crystal, space group, case, functional, remark, result
"melt-quenched amorphous ZrHfLaOxNy (Zr:Hf:La = 50:30:20, O:N = 85:15)", -, -, r2SCAN+rVV10, a learned potential made the glass, harmonic lattice specific heat C_V at 500 K 0.403 J g⁻¹ K⁻¹; harmonic lattice specific heat C_V at 600 K 0.415 J g⁻¹ K⁻¹
tantalum iron carbide (Ta2Fe6C), "I4/mmm, no. 139", (100) slab, r2SCAN, -, electron work function 4.8 eV